Calculated properties

crystal; space group; system; method; result
Pd₄AgO₈; C2/m; -; DFT-HSE06; electronic density of states near the Fermi level (within about 0.4 eV) 0.417 states/eV per atom
MgO; P63/mmc; -; DFT-r2SCAN; "O 2p orbital occupancy per atom 5.5; oxygen 2p band centre (filled states only, valence band top at zero) -1.88 eV"
La₆Ru₂N; P2₁/c; -; DFT-r2SCAN; "mean Bader atomic volume of lanthanum 27.2 Å3; mean Bader atomic volume of ruthenium 33.0 Å3; mean Bader atomic volume of nitrogen 15.1 Å3"
Sc₅GeTe₅; C2/m; -; r²SCAN+rVV10; "real part of the dielectric constant at a wavelength of 633 nm 10; ε″(633 nm) 10"
Li4CrNbW2O12; P1; -; DFT-HSE06; calculated electronic band gap Eg with SOC included 3.25 eV
BaSr₂CaSe₄; P2/m; -3% axial strain in the [100] direction; PET-OMAD-S+D3(BJ) (machine-learned potential); min. optical phonon freq. at Γ (imag. as negative) 57.61 cm^-1
CuGaGeS4; I-4; -; r²SCAN shifted to the HSE06 gap; "long-wavelength refractive index 2.56; high-frequency dielectric constant 6.55; refractive index at 589 nm 2.76; birefringence Δn at long wavelengths 0.053; double refraction for 589 nm light 0.083; Abbe number Vd 8.3"
Ti₂FeNiSb₂; I4̄2d; -; LAK; calculated density 6.92 g/cm³